Simulation summary

- HgS (Fddd): r2SCAN+rVV10 Hg–S nearest-neighbor distance 2.38 Å